Calculated properties

compound & space group & system & experimental value & method & remark & result \\
\hline
Co6B & P63/mmc & - & - & DFT-r2SCAN & - & site magnetic moment (max.) 1.94 μB; volume magnetization μ_0M 1.52 T; unsigned degree of spin polarisation at E_F 18 %; E(lowest non-FM order) − E(FM) 15 meV per magnetic atom \\
BaN6 & P21/m & substitutional oxygen on the nitrogen site, site 2e at 0.78 0.25 0.58 & - & DD-RSH-CAM & - & (+/0) level relative to the valence band maximum 3.00 eV; (+/0) level's depth below the conduction band minimum 3.85 eV; (0/-) level relative to the valence band maximum 4.38 eV; (0/-) level's depth below the conduction band minimum 2.47 eV; (-/2-) level relative to the valence band maximum 5.97 eV; (-/2-) level's depth below the conduction band minimum 0.88 eV \\
β-Si3N4 & P63/m & substitutional oxygen on the nitrogen site paired with substitutional phosphorus on the silicon site & - & PBE0 & some electrons of O_N–P_Si(-4) may be the host's own; O_N–P_Si(-4) may not be converged & (2-/4-) level relative to the valence band maximum 5.80 eV \\
Ir2Rh6Mo & C2/m & 193Ir Mössbauer parameters & - & DFT-r2SCAN & - & Ir Mössbauer isomer shift with respect to iridium metal 0.85 mm/s \\
InSiSe3 & P-31m & substitutional chlorine on the selenium site, in the growth that favours it most & - & r2SCAN+rVV10 with HSE06 band edges & further charges may be stable & defect formation energy at the valence band maximum (q = +1) -0.58 eV; defect formation energy at the valence band maximum (q = -1) 2.79 eV \\
AcNBr & C2/m & - & - & r2SCAN+rVV10 & - & mean atomic volume 25.5 Å³/atom \\
ZnNi6Sc12 & Im-3 & - & - & DFT-r2SCAN & - & mean atomic volume 18.9 Å³/atom \\
Sn3AlNi4La2 & P-4m2 & - & - & DFT-r2SCAN & - & mean atomic volume 19.7 Å³/atom \\
Cu4MnTe4 & I-42m & - & - & r2SCAN, for the best-conducting or the mean polarisation & - & E_pl of the lowest plasmon mode (best-conducting or average polarization) 1.53 eV \\
Ti2HfN & Cmmm & - & - & PBEsol + SOC & - & ħω_p,a 2.7 eV; Drude plasma frequency along b 3.6 eV; plasma energy along the c axis 4.1 eV \\
melt-quenched amorphous 54.5HfO2-16.2Al2O3-13.6La2O3-15.6ZrO2 (mol%) & - & - & - & r2SCAN+rVV10 & a learned potential made the glass; this method failed its lab check; its conductivities tend to be low & κ_AF at 100 K 0.381 W/(m K); κ_AF at 150 K 0.536 W/(m K); κ_AF at 200 K 0.654 W/(m K); κ_AF at 250 K 0.740 W/(m K); κ_AF at 400 K 0.880 W/(m K); κ_AF at 500 K 0.923 W/(m K) \\
ordered Hg0.5Cd0.5Se0.5S0.5 & R3m & - & - & G0W0 with spin-orbit coupling & - & calculated band gap E_g 0.53 eV \\
FeNi4S4 & I-42m & (111) surface plane & - & DFT-r2SCAN & - & surface energy per unit area 0.62 J m⁻² \\
Sn5Ba & Immm & - & - & DFT-r2SCAN & - & PDOS(E_F) of barium 5d orbitals per eV per atom of Ba 0.31; PDOS(E_F) of tin 5s orbitals per eV per atom of Sn 0.065; PDOS(E_F) of tin 5p orbitals per eV per atom of Sn 0.34 \\
antifluorite Na2S & Fm-3m & - & density = 1.856 g/cm³ (cubic, 287 K), cohesive energy = 207.4 kcal/mol (antifluorite) & r2SCAN+rVV10 & - & ρ 1.90 g/cm^3; formation energy with respect to competing phases -598 meV atom⁻¹; E_coh 3.05 eV per atom \\
B in place of Si at the interface of WSi2(110) on Si(001) & - & 1.12×10¹⁴ per cm² & - & DFT-r2SCAN & an idealized interface; this method failed its lab check & change in electron barrier height upon doping -0.03 eV \\
CaLaCu2Ge4 & Amm2 & - & - & DFT-r2SCAN & - & ρ 6.305 g/cm^3; avg. NN distance r_NN 2.605 Å; lattice parameter along the a axis 4.138 Å; lattice constant b 4.338 Å; lattice parameter c 17.51 Å; average distance from Ge to its 3 nearest neighbors 2.467 Å \\
Ba2CaCuSb2F14 & C2/c & - & - & r2SCAN shifted to the HSE06 gap & - & refractive index at 589 nm at 40° to the c axis 1.59; n_b(589 nm) 1.59; RI at 589 nm (vibration direction 44° from a) 1.60 \\
Cu2Mg3Y2 & C2/m & - & - & DFT-r2SCAN & - & heat of formation -0.16 eV per atom \\
PtTiSi & P-62m & - & - & DFT-r2SCAN & - & calculated energy gap including spin-orbit interaction 0.00 eV \\
pyrochlore Ti2Lu2O7 & - & O 1s photoelectron line & - & DFT-HSE06 & - & core-electron binding energy (CEBE) measured from the VB top 526.45 eV \\
Al2ZnSc3 & P4/mmm & (101) surface plane, 12.5 Å film & - & DFT (LDA) & doubtful: it includes the strain energy of another functional's geometry & surface energy per unit area 1.80 J m⁻² \\
BiY2SbS6 & Pm & - & - & PET-OMAD-S (machine-learned potential) & - & mean atomic volume 22.8 Å³/atom \\
Cu4La3Ge2 & C2/m & - & - & DFT-r2SCAN & - & C46 -5.2 GPa \\
(C4H10O2N)Cl·H2O & P1 & - & - & r2SCAN+rVV10 & - & B_0 16 GPa \\
Sr4P2Se & Fd-3m & - & - & r2SCAN+rVV10 & - & average QTAIM charge of Sr 1.44 e; average QTAIM charge of P -2.09 e; average QTAIM charge of Se -1.57 e \\
GaPtPd & Pnma & - & - & DFT-r2SCAN & - & calculated band gap E_g 0.00 eV \\
Zn15Pd2Ba2 & R-3m & - & - & DFT-r2SCAN & - & average volume of barium atoms by Bader partitioning 24.9 Å3; average volume of palladium atoms by Bader partitioning 18.9 Å3; average volume of zinc atoms by Bader partitioning 16.2 Å3 \\
Zn3Rh2Y & P6/mmm & - & - & SevenNet-l3i5 (machine-learned potential) & without LO-TO splitting & highest Γ-point phonon frequency 248 cm^-1 \\
In4Ga3Sb7 & Imm2 & Ti substituting for In (site 1 of 4), 1 in 8 & - & HISS & - & calculated largest energy gap near the Fermi level 0.782 eV; calculated energy separation between the highest filled and lowest empty states 0.782 eV; M_tot per cell 1 μB; maximum local spin moment 1.031 μB \\
CoPd4Pt5 & P4/mmm & - & - & DFT-r2SCAN & - & heat of formation -0.07 eV per atom \\
GaPdLaN & P4/nmm & - & - & DFT-r2SCAN & - & B_0 122 GPa \\